DFT results

crystal & symmetry & method & remark & result \\
\hline
Cs$_{2}$CaMgBi$_{2}$ & P$\bar{4}$m2 & DFT (PBEsol) & - & unit cell volume (Z = 1) 242.2 Å³ \\
CuZr & R-3m & PET-MAD-S 1.6 (machine-learned potential) & doubtful: it relaxed to a cell whose proportions differ from the given one's by over 8% & unit cell volume (hexagonal axes, 6 atoms) 107.9 Å³ \\
B2 YIr & Pm$\bar{3}$m & revPBE & - & volume of the conventional unit cell (2 atoms) 41.04 Å³ \\
Ni$_{2}$Mo$_{2}$Si$_{3}$Ge & P4mm & MACE-MPA-0 (machine-learned potential) & - & cell volume 105.1 Å³; number of formula units Z 1; volume per atom 13.14 Å³ \\